crystal  space group  system  method  remark  result
SnGeTe2  P21/m  -  r2SCAN meta-GGA  -  formation energy -0.1 eV/atom
PaNdC2  I4_1/amd, no. 141  -  HSE06 hybrid DFT  4f levels left out  computed band gap 0.0 eV
ZnF2 (100) [P4_2/mnm] grown on CuBSe2 (101) [I-42d], fit 2  -  -  r2SCAN+rVV10  -  work of separation 0.624 J/m²; shortest distance across 2.05 Å; interface dipole 1.03 eV
Cu4KSe3  P4/mmm, no. 123  -  r2SCAN meta-GGA  -  volume 19 Å³/atom
Au2LaGe2  P4/nmm, no. 129  -  r2SCAN meta-GGA  -  elastic constant (C11) 131 GPa; elastic constant (C12) 84.3 GPa; elastic constant (C13) 88.9 GPa; elastic constant (C33) 136 GPa; elastic constant (C44) 37.5 GPa; elastic constant (C66) 33.0 GPa
AgMg2AlTe4  I-42m  Ag vacancy  r2SCAN+rVV10 with HSE06 band edges  further charges may be stable  zero phonon line (electron capture at charge 0) 2.28 eV; relaxation energy (electron capture at charge 0) 0.39 eV; mean phonon energy (electron capture at charge 0) 23 meV; lower bound on the Huang Rhys factor (electron capture at charge 0) 17.4; classical barrier to nonradiative capture (electron capture at charge 0) 2.25 eV; emission peak if radiative (electron capture at charge 0) 1.88 eV
Zn2SrO3  Immm, no. 71  Li_Sr center  r2SCAN with HSE06 band edges  further charges may be stable  transition level above valence band (0/-1) 0.13 eV; transition level below conduction band (0/-1) 2.85 eV
InTi2HfC  P4/mmm, no. 123  -  r2SCAN meta-GGA  -  absorption of a small sphere in water (400 to 700 nm) 9.2 μm²/μm³; absorption of a small sphere in water (700 to 1350 nm) 5.3 μm²/μm³